| Crystal | Symmetry | Method | Result |
|---|---|---|---|
| Na2LiAl(BO3)2 | P-3m1 | r²SCAN | unit cell volume (12 atoms) 113.9 Å³ |
| cubic TaTi3C4 | Pm-3m | r²SCAN | volume of the unit cell 83.20 Å³; number of formula units Z 1; volume per atom 10.40 Å³ |
| orthorhombic Sr2OIBr | Ima2 | vdW-DF-cx | unit-cell volume 585.7 Å³; number of atoms in the cell 20 |
| trigonal Sn2Mg4STe5 | P3m1 | LDA | unit cell volume 313.9 Å³; number of formula units Z 1; volume per atom 26.16 Å³ |
| cubic Pu2CeN4 | Fd-3m | r²SCAN | conventional cell volume (56 atoms) 927.4 Å³; volume per atom 16.56 Å³ |
| rhombohedral Zn3HgMgS5 | R3m | r²SCAN | volume of the unit cell (hexagonal axes) 641.5 Å³; number of formula units Z 3 |
| monoclinic ZnCd2BeSe4 | Pm | PET-OMAD-S (machine-learned potential) | conventional cell volume 189.0 Å³; number of atoms in the cell 8 |
| hexagonal ReMoTe4 | P-6m2 | rev-vdW-DF2 | volume of the conventional unit cell 153.3 Å³; number of atoms in the cell 6; volume per atom 25.55 Å³ |
| Mn2Ni5Ge | P4/mmm | r²SCAN | unit-cell volume (Z = 1) 91.60 Å³ |
| anti-K2NiF4-type K4OBr2 | - | r2SCAN+rVV10 | unit cell volume 424.9 Å³; number of formula units Z 2 |
| trigonal SnTiBa2S6 | P-3m1 | r2SCAN+rVV10 | conventional cell volume (Z = 1) 239.6 Å³ |
| monoclinic Co8IrTa2Al | Cm | PET-OMat-S (machine-learned potential) | cell volume V 293.9 Å³; number of atoms in the cell 24; volume per atom 12.25 Å³ |
| trigonal NiMn2O3 | P-3m1 | MACE-MPA-0 (machine-learned potential) | unit-cell volume 65.98 Å³; number of atoms in the cell 6 |
| orthorhombic CuAgCaCl4 | Pnma | r²SCAN | volume of the unit cell 698.9 Å³; number of atoms in the cell 28; volume per atom 24.96 Å³ |
| fresnoite-type VBa2Si2O8 | - | PBE+U | unit-cell volume (26 atoms) 391.6 Å³; volume per atom 15.06 Å³ |
| cubic MoMnBa2O6 | Fm-3m | PBEsol | conventional cell volume (Z = 4) 516.3 Å³; volume per atom 12.91 Å³ |
| triclinic AlTlHgSeTe3 | P1 | r²SCAN | volume of the unit cell (Z = 1) 231.9 Å³ |
| SnSi3Ge2C2 | Cm | GFN1-xTB (tight binding) | unit cell volume 272.6 Å³; number of formula units Z 2; volume per atom 17.04 Å³ |
| Hf2TiS6 | P-1 | PET-OMAD-S+D3(BJ) (machine-learned potential) | unit cell volume 172.1 Å³; number of atoms in the cell 9 |
| LaNbAl4 | F-43m | HSE06 | conventional cell volume (Z = 4) 458.1 Å³ |
| cubic MoTiNb2 | F-43m | SCAN | cell volume V 270.5 Å³; number of formula units Z 4; volume per atom 16.91 Å³ |
| orthorhombic NiSi2P3 | Imm2 | PET-MAD-S 1.6 (machine-learned potential) | unit cell volume (Z = 2) 206.3 Å³ |
| rhombohedral Fe2AgIO6 | R3 | r²SCAN | cell volume V (hexagonal axes, Z = 3) 369.0 Å³ |
| SnSi4 | R3m | PBEsol | unit cell volume (hexagonal axes) 678.6 Å³; number of atoms in the cell 30; volume per atom 22.62 Å³ |
| tetragonal Co2ScGe2 | I4/mmm | PBEsol | unit cell volume (Z = 2) 143.2 Å³ |
| Cd5S4Te | R3m | PBEsol | volume of the conventional unit cell (hexagonal axes, 30 atoms) 795.3 Å³ |
| orthorhombic GaCaAs | Pnma | r²SCAN | unit cell volume (Z = 4) 280.4 Å³ |
| trigonal Bi2Ag4LiCs | P3m1 | MACE-MPA-0 (machine-learned potential) | volume of the conventional unit cell 236.3 Å³; number of formula units Z 1; volume per atom 29.54 Å³ |
| orthorhombic TlAcSi | Imma | r²SCAN | cell volume V (12 atoms) 338.9 Å³; volume per atom 28.24 Å³ |
| monoclinic Si3As | C2/m | r2SCAN0 | conventional cell volume 695.0 Å³; number of atoms in the cell 32 |
| Ir2B | P63/mmc | PBEsol | unit cell volume (6 atoms) 70.08 Å³; volume per atom 11.68 Å³ |
| triclinic NiCoPd2Sb8 | P-1 | rVV10 | unit cell volume 274.8 Å³; number of formula units Z 1 |